We ran PBEsol with the coupling to phonons on skutterudite-type nickel triphosphide and found that its electronic specific heat coefficient γ is 5.87 mJ/(mol K²).